Computed values

Within r2SCAN+rVV10, P63/mmc BaNiO3(11-20) on I4/mmm Ca4Bi2O(001) is found to have a work of separation of 1.27 J/m², a shortest distance across of 2.18 Å and an interface dipole of 0.65 eV.

Fm-3m Li2O(111) on P-3m1 ZrS2(0001) was studied in r2SCAN+rVV10, where its work of separation equals 0.37 J/m², its shortest distance across equals 2.60 Å and its interface dipole equals -1.42 eV.

the Cd (0001)/ZnF₂ (110) interface was studied in r2SCAN+rVV10 (remark: this method failed a lab check: a work of adhesion's change between two substrates), where its work of separation equals 0.580 J/m², its work of adhesion (at most twice the metal's surface energy) equals 0.585 J/m² and its contact angle equals 74.2 degrees.

Within r2SCAN+rVV10, the LaVO₄ (010)/LuN (100) interface is found to have a work of separation of 1.28 J/m², a shortest distance across of 1.92 Å and an interface dipole of 1.08 eV.

the CuGaTe₂ (103)/AgGaSe₂ (103) interface was studied in r2SCAN+rVV10, where its work of separation equals 1.33 J/m², its shortest distance across equals 2.41 Å and its interface dipole equals -0.62 eV.

P63/mmc WS2(0001) on P-3m1 CaMg2As2(0001) was studied in r2SCAN+rVV10, where its work of separation equals 0.414 J/m², its shortest distance across equals 2.81 Å and its interface dipole equals 0.660 eV.

Within r2SCAN+rVV10, the SrTiO₃ (110)/LiZnP (110) interface is found to have a work of separation of 1.29 J/m², a shortest distance across of 1.90 Å and an interface dipole of -0.527 eV.

Within r2SCAN+rVV10, the ZnF₂ (101)/ZnPtF₆ (011̄2) interface is found to have a work of separation of 0.792 J/m², a shortest distance across of 1.99 Å and an interface dipole of -1.07 eV.

the CuTe (001)/SiSe₂ (100) interface was studied in r2SCAN+rVV10 (remark: this method failed a lab check: work of separation), where its work of separation equals 0.14 J/m².

Within r2SCAN+rVV10, the Li (110)/FeAl₃Si₂ (110) interface is found to have a work of separation of 1.86 J/m², a shortest distance across of 2.41 Å and a contact potential of -1.24 eV.

the AuSn₄ (001)/Ge₂Sb₂Te₅ (0001) interface was studied in r2SCAN+rVV10 (remark: this method failed a lab check: work of separation), where its work of separation equals 0.396 J/m².

the CuInS₂ (110)/La₂TiO₅ (001) interface was studied in r2SCAN+rVV10, where its work of separation equals 1.19 J/m², its shortest distance across equals 2.04 Å and its interface dipole equals 2.12 eV.

Within r2SCAN+rVV10, the cubic HfO₂ (111)/HgI₂ (001) interface is found to have a work of separation of 0.28 J/m², a shortest distance across of 3.01 Å and an interface dipole of 0.33 eV.

the VN (100)/BaZrO₃ (100) interface was studied in r2SCAN+rVV10 (remark: this method failed a lab check: work of separation), where its work of separation equals 2.54 J/m².

the TiAlN₂ (001) [rock salt (100)]/Zr (101̄1) interface was studied in r2SCAN+rVV10, where its work of separation equals 3.22 J/m², its shortest distance across equals 2.39 Å and its contact potential equals -2.21 eV.

Within r2SCAN+rVV10, the Al₃Sc (111)/La₂O₃ (0001) interface (remark: this method failed its lab check) is found to have a work of separation of 1.18 J/m², a work of adhesion (at most twice the metal's surface energy) of 1.18 J/m² and a contact angle of 102 degrees.